compound & symmetry & case & functional & remark & result & lab value \\
\hline
vanadium(IV) oxide(B) & C2/m, #12 & - & DFT (PBEsol) & - & electronic mean free path λ at room temperature weighted by contribution to the current 0.99 nm; transport spin polarization P (majority minus minority) 100 % & - \\
La3AgAl3Si2 & P-62m, #189 & - & r2SCAN meta-GGA & - & electric field gradient Vzz at La 6.03 ×10²¹ V/m²; La quadrupolar asymmetry parameter ηQ 0.00; absolute value of eQV_zz/h at the lanthanum nucleus 30.0 MHz; frequency of the uppermost La NQR line 6.43 MHz; electric field gradient Vzz at Ag -3.05 ×10²¹ V/m²; Ag quadrupolar asymmetry parameter ηQ 0.00 & - \\
ReMn2B & Cmcm, #63 & - & r²SCAN+DMFT at 600 K with a fixed double counting & - & DMFT magnetic-ion character of the band-edge states (lesser of the two edge values, 0 if there is no gap or a broad band defines it) 0.00 % & - \\
HfS2Br2 & P-1, #2 & - & r²SCAN+SOC & - & SOC-induced valence-band spin splitting 0.00 meV; spin-splitting parameter α of the valence band 0.00 eV Å; conduction-band spin splitting 0.00 meV; conduction band spin splitting parameter αc 0.00 eV Å & - \\
HgCdS2 & P3m1 & - & HSE06 hybrid DFT & - & formation energy from the elements -0.5 eV atom⁻¹ & - \\
RbSc2Cl7 & Cmmm & - & r2SCAN meta-GGA & - & lowest zone-center optical phonon frequency (negative if imaginary) 44.34 cm-1; ε∞ (isotropic average) 3.450; directionally averaged long-wavelength refractive index 1.857 & - \\
ScInAu2O6 & P2/m, #10 & - & DFT (PBEsol) & doubtful & hole effective mass (harmonic mean over directions) 1.558 m₀ & - \\
YPt5 & P6/mmm, #191 & - & r2SCAN meta-GGA & - & ħω_p 5.27 eV; square root of the mean-square Fermi velocity 5.44 ×10⁵ m/s; ρ0λ product 10.2 ×10⁻¹⁶ Ω m²; ħω_p,min 4.63 eV; maximum plasma frequency 6.37 eV; electrical resistivity times electron mean free path (ρ·λ) for transport along the best axis 6.89 ×10⁻¹⁶ Ω m² & - \\
K2Li4LaAcAs4 & C2/m, #12 & - & SCAN+rVV10 & doubtful & conduction-band effective mass 0.75 m₀ & - \\
C4H4O2 & P21 & - & DFT-LDA & - & computed Eg (direct) 3.092 eV & - \\
Cu5In & P-6m2, #187 & - & r²SCAN+SOC & - & atomic volume 14 Å^3/atom & - \\
Mn3RhIr12 & P4/mmm, #123 & - & r2SCAN meta-GGA & - & volume scaling exponent of the magnetic moment 1.24; modulus of hydrostatic compression 300 GPa & - \\
BiGaO3 & P21/c & - & r2SCAN meta-GGA & - & Ga 4p orbital occupancy per atom 0.7; centroid of the occupied Ga 4p PDOS (E_VBM = 0) -3.66 eV; O 2p orbital occupancy per atom 5.0; centroid of the occupied O 2p PDOS (E_VBM = 0) -2.53 eV & - \\
Ra3CdGe2O8 & P-3m1, #164 & - & r2SCAN meta-GGA & - & effective hole mass parallel to the ab plane 5.1 m₀; hole eff. mass (c direction) 2.7 m₀ & - \\
wurtzite gallium(III) antimonide & - & V_{Sb} center, in the growth regime where the defect forms most readily & r²SCAN+rVV10 with HSE06 band edges & - & formation energy at the VBM for charge state +1 2.71 eV; formation energy at the VBM for charge state 0 2.61 eV; formation energy at the VBM for charge state -1 2.63 eV; formation energy at the VBM for charge state -2 2.72 eV; formation energy at the VBM for charge state -3 2.92 eV & - \\
Pnma Co2Si(101) on R-3m GeSb2Te4(0001) & - & - & r²SCAN+rVV10 & this method failed a lab check: work of separation & work of interfacial separation 1.81 J/m2 & - \\
WMo3Te6Se2 & P3m1, #156 & - & r²SCAN+rVV10 & - & in-plane (ab) electron effective mass 0.45 m₀ & - \\
diiron nitride (Fe2N) & Pbcn, #60 & - & PET-OMat-S (machine-learned potential) & - & formation energy from the elements -0.1 eV atom⁻¹ & formation enthalpy -0.9 kcal/mol (ζ orthorhombic) \\
alpha-Si3N4 & P31c & K on Si's site, site 6c at 0.08 0.51 0 & DD-RSH-CAM & - & zero-phonon line for hole capture in charge state -2 4.09 eV; reorganisation energy λ for hole capture by a centre of charge -2 3.10 eV; ⟨ħω⟩ (h⁺ capture, initial q = -2) 34 meV; Huang–Rhys factor (lower bound) for hole capture in the -2 charge state 91.8; classical nonradiative hole-trapping barrier (defect charge -2 before capture) 0.08 eV & - \\
Sc5Pt4In & P4/mmm & - & r2SCAN meta-GGA & - & orbital-resolved DOS at EF for Sc 3d (eV⁻¹ per Sc atom) 0.58; orbital-resolved DOS at EF for Pt 5d (eV⁻¹ per Pt atom) 0.24; orbital-resolved DOS at EF for In 5s (eV⁻¹ per In atom) 0.029; orbital-resolved DOS at EF for In 5p (eV⁻¹ per In atom) 0.32 & - \\
Zr3Mn2Fe & P4/mmm & - & r2SCAN meta-GGA & - & atomic volume 18 Å^3/atom & - \\
MgAs2(100) surface & I4_122, #98 & 2 As termination above As, from the bulk band edges & HSE06 hybrid DFT & - & conduction band minimum below the vacuum level 4.4 eV & - \\
amorphous Nb2O5 & - & holes trapped by the film itself, mean over sites & HSE06 hybrid DFT & this method failed its lab check; a learned potential made the glass & transition level ε(2+/+) measured from the VBM 2.10 eV; transition level ε(2+/+) measured down from the CBM 2.21 eV; transition level ε(+/0) measured from the VBM 1.13 eV; transition level ε(+/0) measured down from the CBM 3.18 eV; transition level ε(2+/0) measured from the VBM 1.61 eV; transition level ε(2+/0) measured down from the CBM 2.70 eV & - \\
Sr2PdPt & P2_1/m, #11 & - & r2SCAN meta-GGA & - & formation energy from the elements -0.7 eV atom⁻¹ & - \\